Computed values

crystal	case	method	E$_{ad}$ of H using r²SCAN [eV]
T2-phase Ta$_5$GeB$_2$	(102) facet, slab: large	r²SCAN	-1.26